DFT results

[PET-OMAD-S+D3(BJ) (machine-learned potential)] monoclinic IrSiTe [P21/c, #14]: volume = 19 Å³ per atom
[DFT (r2SCAN)] β-magnesium sulphate: strongest infrared line = 1192 cm-1, strongest infrared line's intensity = 737 km/mol, total infrared intensity = 3745 km/mol, highest polar longitudinal frequency = 1290 cm-1